Computed values

BaZnBe2(BO3)2F2 [P-3, no. 147] / r²SCAN / E_hull 0.0 meV per atom / cohesive energy 5.97 eV/atom / density 4.44 g/cm³
EuCm3V4O16 [C222, no. 21] / r²SCAN / E_hull 0.0 meV per atom / cohesive energy 6.36 eV/atom / density 6.61 g/cm³ / net magnetic moment 13 μB per formula unit / heat of formation with spin-orbit effects included -3.118 eV/atom
Tl2Cd3Br8 [C2/m, no. 12] / r2SCAN+rVV10 / E_hull 49 meV per atom / cohesive energy 2.57 eV/atom / density 5.32 g/cm³ / heat of formation with spin-orbit effects included -0.957 eV/atom
Li5V2N5 [C2/m, no. 12] / r²SCAN / E_hull 45 meV per atom / cohesive energy 4.39 eV/atom / density 2.92 g/cm³
Zn4AsNI2 [I-4, no. 82] / r²SCAN / E_hull 14 meV per atom / cohesive energy 2.37 eV/atom / density 5.38 g/cm³ / heat of formation with spin-orbit effects included -0.358 eV/atom
Rb2KTiBr6 [Pmmn, no. 59] / r2SCAN+U+rVV10 / E_hull 38 meV per atom / density 3.38 g/cm³
uranyl(VI) iodate [P2_1/c, no. 14] / r²SCAN / E_hull 0.0 meV per atom / cohesive energy 4.16 eV/atom / density 5.75 g/cm³ / heat of formation with spin-orbit effects included -1.371 eV/atom [experimental value: UO2(IO3)2 (phase not stated): density = 5.2 g/cm³ (288 to 298 K), formation enthalpy = -1461.3 kJ/mol, or -1.3768 eV/atom (298.15 K)]
Ca6Cu3N5 [P4_2mc, no. 105] / r²SCAN / E_hull 12 meV per atom / cohesive energy 4.19 eV/atom / density 3.60 g/cm³
K4NiF6 [R-3c, no. 167] / r2SCAN+U / E_hull 11 meV per atom / density 3.05 g/cm³
C6H6F4N4O8 [P2_1/c, no. 14] / r2SCAN+rVV10 / E_hull 453 meV per atom / cohesive energy 4.48 eV/atom / density 2.05 g/cm³
EuRe2O8 [P-3m1, no. 164] / r2SCAN+rVV10 / E_hull 2 meV per atom / cohesive energy 5.90 eV/atom / density 6.19 g/cm³ / heat of formation with spin-orbit effects included -2.148 eV/atom
Y5Ag2In [I4/mcm] / r²SCAN / E_hull 27 meV per atom / cohesive energy 3.91 eV/atom / density 5.90 g/cm³
C8H12N6NiO2S2 [P21/c] / r2SCAN+rVV10 / E_hull 319 meV per atom / cohesive energy 4.45 eV/atom / density 1.65 g/cm³
Ba2ZnTeSe5 [Cmc2_1, no. 36] / r2SCAN+rVV10 / E_hull 38 meV per atom / cohesive energy 3.72 eV/atom / density 5.54 g/cm³ / heat of formation with spin-orbit effects included -1.253 eV/atom
C14H18O10S2 [P-1, no. 2] / r2SCAN+rVV10 / E_hull 185 meV per atom / cohesive energy 4.71 eV/atom / density 1.58 g/cm³
SrAgScTe2Se [Cmcm] / r2SCAN+rVV10 / E_hull 67 meV per atom / cohesive energy 4.23 eV/atom / density 5.90 g/cm³ / heat of formation with spin-orbit effects included -1.385 eV/atom